Simulation summary

1. rubidium hexafluorobromate(V) (R-3m): r2SCAN volume of the unit cell (hexagonal axes) 389.2 Å³, number of formula units Z 3, volume per atom 16.22 Å³